Computed values

r²SCAN+rVV10 gives InLaTl$_2$Cl$_6$ (P2$_1$/c, no. 14) an energy above the ground-state hull of 78 meV/atom, a cohesive energy per atom of 3.72 eV per atom, a volumetric mass density of 4.57 g/cm³ and a formation energy E$_f$ calculated with spin–orbit coupling (SOC) of -1.738 eV per atom.

r²SCAN+rVV10 predicts that PtBa$_4$SBr$_2$ (P2/m, no. 10) has a DOS(E$_F$) of 0.38 per eV per atom.

r²SCAN+U predicts that MoCdTlF$_7$ (Cmcm, no. 63) has a Curie-Weiss temperature θ$_{CW}$ of 0.14 K.

When Ge3As2Te6 (R-3m) is measured, the density is 6.29 g/cm³ (trigonal, X-ray density). rev-vdW-DF2 predicts that Ge$_3$As$_2$Te$_6$ (R-3m, no. 166) has a volumetric mass density of 6.25 g/cm³ and a decomposition energy (negative if stable) of 9 meV/atom.

r²SCAN+rVV10 gives C$_5$H$_6$AgClN$_2$O$_4$ (P-1, no. 2) (remark: without LO-TO splitting) a top zone-centre optical mode of 3509 cm-1.

r2SCAN meta-GGA predicts that MoLi$_6$N$_4$ (P4$_2$/nmc, no. 137) has a B$_0$ of 89 GPa.

HSE06+SOC gives Zr$_2$ZnBaN$_4$ (Cmcm, no. 63) a σ$_{aa}$/τ at zero doping and T = 900 K of 0.0016 ×10¹⁸ per Ω m s, a b-axis electrical conductivity per relaxation time σ/τ of the undoped material at 900 K of 0.00058 ×10¹⁸ per Ω m s and an intrinsic c-axis conductivity per unit relaxation time (σ$_c$/τ) at T = 900 K of 0.00052 ×10¹⁸ per Ω m s.

r²SCAN with HSE06 band edges predicts that Vac$_\text{Ga}$ in luzonite-type AlGa$_3$As$_4$ (in the growth environment that most promotes this defect) (remark: further charges may be stable) has an energy of formation for net charge -3 with the electron chemical potential at the VBM of 5.02 eV.